{"formula": "La2PbSnO6", "sg": "P4/mmm", "xc": "SevenNet-l3i5 (machine-learned potential)", "cell volume V [Å³]": 159.4, "number of atoms in the cell": 10}
{"formula": "4H-Ge", "sg": "P63/mmc", "xc": "GFN1-xTB (tight binding)", "volume of the unit cell [Å³]": 194.8, "number of atoms in the cell": 8}
{"formula": "BaLa3Y2Sb2Te4", "sg": "P4/mmm", "xc": "r2SCAN+rVV10", "volume of the unit cell (Z = 1) [Å³]": 405.6}
{"formula": "GeSiO4", "sg": "P63", "xc": "rigid-ion Morse (force field)", "remark": "doubtful", "unit cell volume [Å³]": 226.3, "number of formula units Z": 2, "volume per atom [Å³]": 18.86}
{"formula": "monoclinic CuNi2", "sg": "C2/c", "xc": "EAM (force field)", "unit cell volume (Z = 4) [Å³]": 137.1}
{"formula": "rhombohedral InN4Sc2Y", "sg": "R-3m", "xc": "TPSS", "unit cell volume (hexagonal axes) [Å³]": 302.9, "number of atoms in the cell": 24}
{"formula": "hexagonal Au2In", "sg": "P63/mmc", "xc": "r2SCAN", "cell volume V [Å³]": 114.8, "number of atoms in the cell": 6}
{"formula": "orthorhombic MnP3O9 (manganese(III) metaphosphate)", "sg": "Pccn", "xc": "r2SCAN+U", "cell volume [Å³]": 667.2, "number of formula units Z": 4, "volume per atom [Å³]": 12.83}
{"formula": "triclinic NaNbO7ScV", "sg": "P1", "xc": "HSE06", "conventional cell volume (Z = 1) [Å³]": 153.5, "volume per atom [Å³]": 13.96}
{"formula": "orthorhombic BaCaO6Ti2", "sg": "Pmm2", "xc": "r2SCAN", "conventional cell volume [Å³]": 122.8, "number of formula units Z": 1, "volume per atom [Å³]": 12.28}
{"formula": "hexagonal Bi3La5", "sg": "P63/mcm", "xc": "r2SCAN+rVV10", "unit-cell volume [Å³]": 544.6, "number of atoms in the cell": 16}
{"formula": "trigonal H6LuSrTc", "sg": "P3m1", "xc": "r2SCAN", "cell volume V [Å³]": 103.0, "number of atoms in the cell": 9}